Compound & Space group & Case & Theory & Change in cell volume [%] \\
\hline
ordered Ti0.5Hf0.5S0.5Se1.5 & P3m1, No. 156 & at 1.5 GPa & r2SCAN+rVV10 & -4.008 \\
CdPbSeTe & P3m1, No. 156 & at 4.5 GPa & r2SCAN+D3(BJ) & -12.23 \\
K2NiF4-type Ca2SiO4 & I4/mmm & at 16 GPa & HSE06 & -7.545 \\
BaMn2Bi2 & I4/mmm & at 2 GPa & r²SCAN & -4.729 \\